First-principles data

With DFT-PBEsol, we obtain for the point defect Hf(Ti) (site 1 of 8) in Ti2Ta [P21/m, no. 11] (1 in every 32 substituted) a density of states N(E) averaged over approximately EF ± 0.4 eV of 1.459 states/eV per atom.

Calculations on the point defect Br(Cl) in Cs2SeF2Cl4 [I4/mmm, no. 139] (1 in every 16 substituted) with TM yield a computed largest energy gap near the Fermi level of 2.617 eV and a computed E_LUMO − E_HOMO of 2.617 eV.

Calculations on Ta3Nb4 [I4/mmm, no. 139] with PET-OMAD-S (machine-learned potential) yield a volume per atom of 17.6 Å^3/atom.

With DFT-r2SCAN, we obtain for Hf2MnFe [P4/mmm, no. 123] an EFG Vzz (Hf) of -5.35 ×10²¹ V/m², a (Vxx − Vyy)/Vzz at the Hf site of 0.27, a size of the Hf NMR quadrupolar coupling CQ of 436 MHz, a maximum hafnium nuclear quadrupole resonance (NQR) frequency of 92.7 MHz, an EFG Vzz (Mn) of -0.32 ×10²¹ V/m² and a (Vxx − Vyy)/Vzz at the Mn site of 0.00.

Calculations on Ca3AuZn8 [R3m, no. 160] with DFT-r2SCAN yield a density of states at the Fermi energy of 0.37 per eV per atom.

With DFT-r2SCAN, we obtain for CuGaAlO4 [P4122] (at 300 K) a phonon thermal conductivity in the a direction inside one 100 nm grain of 7.7 W/(m·K), a b-axis κph within one 100 nm crystallite of 7.7 W/(m·K) and an intragrain lattice thermal conductivity along c for a grain size of 100 nm of 5.8 W/(m·K).

With r2SCAN + spin-orbit coupling, we obtain for hole carriers in CuAuSe4 [P21/m, no. 11] (remark: The undoped crystal's own electrons and holes change the coefficient by 10 μV/K or more up to 10¹⁹ per cm³ at 300 K, up to 10²⁰ at 600 K and up to 10²⁰ at 900 K, and the second set's often at heavier doping and lower temperature too. Those values, of which some even have their sign reversed, hang on the gap, and on giving electrons and holes the same relaxation time. r2SCAN usually makes a gap too narrow. HSE06 gives these bands a gap of 0.52 eV) a peak τ-scaled power factor σS²/τ at 900 K of 28 ×10¹⁰ W/(m K² s).

Calculations on LiMgCd6 [P-6m2, no. 187] with DFT-r2SCAN yield an imaginary part of the dielectric constant due to interband transitions at 3 eV of 5.7 and an imaginary part of the dielectric constant due to interband transitions at 5 eV of 1.2.

With DFT-r2SCAN, we obtain for VMo2Cr3 [Cmmm, no. 65] an absorption cross section per particle volume (C_abs/V) for a small sphere immersed in water, 400 to 700 nm of 7.4 μm²/μm³ and an absorption cross section per particle volume (C_abs/V) for a small sphere immersed in water, 700 to 1350 nm of 3.7 μm²/μm³.

With DFT-r2SCAN, we obtain for a (010) slab of Ba3F8 [Cm, no. 8] (a half layer of BaF2 termination above F) a Ba surface-atom displacement along the outward normal, referenced to the slab center of -0.50 Å and a F surface-atom displacement along the outward normal, referenced to the slab center of -0.47 Å.

With r2SCAN+rVV10, we obtain for a (001) slab of FeTe [Cmme, no. 67] (Te termination above 2 Fe) a Te surface-atom displacement along the outward normal, referenced to the slab center of 0.00 Å.

Calculations on a Sc(0001) contact to HfSe2 monolayer with r2SCAN+rVV10 (remark: the sheet didn't stay whole) yield an energy per unit area to separate the interface into unrelaxed slabs of 2.10 J m⁻², a monolayer–substrate separation of 2.17 Å, a work function Φ of the contact of 3.68 eV and a vacuum level with the sheet relative to that without it of 1.09 eV.